| Formula | Symmetry | lab value | Theory | Remark | Result |
|---|---|---|---|---|---|
| orthorhombic cesium cerium silver selenide CsCe2AgSe4 | Cmcm, orthorhombic | - | r²SCAN+rVV10 | - | mean net atomic charge of Cs from Bader analysis 0.78 e; mean net atomic charge of Ag from Bader analysis 0.19 e; mean net atomic charge of Ce from Bader analysis 1.81 e; mean net atomic charge of Se from Bader analysis -1.15 e |
| Cu2CoSnSe4 | I-42m | - | r2SCAN | - | ΔE$_f$ -0.35 eV per atom |
| C$_2$H$_2$N$_4$O$_3$ | P2$_1$/c, #14 | - | r²SCAN+rVV10 | - | bulk modulus 22 GPa |
| BaO$_7$Sr$_2$Ti$_2$ | I4/mmm, #139 | - | r2SCAN | - | mean net atomic charge of Ba from Bader analysis 1.57 e; mean net atomic charge of Sr from Bader analysis 1.60 e; mean net atomic charge of Ti from Bader analysis 2.31 e; mean net atomic charge of O from Bader analysis -1.34 e |
| Ge$_2$La$_4$Sb | I$\bar{4}$2d, #122 | - | r2SCAN | metallic, and in good metals electrons carry most of the heat | Pugh's ratio B/G 1.90; longitudinal speed of sound 3.72 km s⁻¹; transverse elastic wave velocity v$_t$ 2.07 km s⁻¹; mean acoustic wave velocity 2.30 km s⁻¹; characteristic Debye temperature Θ 219 K; glass limit of κ$_{lat}$ 0.45 W/(m·K) |
| Ca$_2$F$_6$Mn | P4$_2$/mnm, #136 | - | r²SCAN+U | - | E$_{VBM}$ − E$_{VBM}$(opposite spin) 2.87 eV; spin splitting between the conduction band edges 0.34 eV |
| LaSbY | I4/mmm, #139 | - | r²SCAN+rVV10 | - | CIELAB lightness L* 72; CIELAB red-green coordinate a* 3; colour coordinate b* 6; C* (CIELAB color) 6 |
| 2H-NbSe$_2$ | P6$_3$/mmc, #194 | bulk modulus = 41 GPa | r²SCAN+D3(BJ) | doubtful: a label or description may not fit the structure that was computed | bulk modulus 46 GPa |
| Ni$_4$Si$_4$U$_3$ | Immm, #71 | - | r2SCAN | - | absolute value of the spin moment μ$_S$ at the U site (SOC included) 1.86 μ_B |
| Ti2Nb2C3 | R-3m | - | PBEsol | - | magnetic moment 0.00 Bohr magnetons per atom |
| elpasolite-type F$_6$FeH$_8$N$_2$Na | - | - | r²SCAN+U | - | E_above_hull 5 meV atom⁻¹; density 2.45 g/cm^3 |
| Fr$_2$H$_5$N | Cm, #8 | - | r2SCAN | - | electric field gradient V$_{zz}$ at N -6.93 ×10²¹ V/m²; EFG asymmetry parameter η at the N site 0.10; unsigned quadrupole coupling constant (QCC) of N 3.43 MHz; maximum nitrogen nuclear quadrupole resonance (NQR) frequency 2.65 MHz |